Computed values

According to DFT-r2SCAN, a Cu₉Sn₂Y(110) slab (space group P4/mbm, no. 127) (remark: on the Cu2Sn side of (110), C next to Cu, O to Cu and Y) has an activation barrier Ea for CO₂(ads) dissociation calculated with the r2SCAN functional of 0.36 eV and a dissociative chemisorption energy of CO₂ with fragments on neighbouring sites at the r²SCAN level of -1.03 eV.